Computed values

We ran GGA-PBE on FeRh₃N (space group P4/mmm) and found that its volume of the conventional unit cell (Z = 1) is 62.55 Å³ and its volume per atom is 12.51 Å³.